Calculated properties

compound	space group	method	migration barrier Em for 3D O diffusion by the vacancy mechanism [eV]
Sr2Y2O5	C2/m	r2SCAN (on a learned potential's structures, which DFT didn't relax again where its forces were small, with any size correction from that potential's own relaxations)	2.33